First-principles data

In2Cu2AgNi (space group P-6m2, #187); PET-OMat-S (machine-learned potential); unit cell volume (6 atoms): 97.49 Å³; volume per atom: 16.25 Å³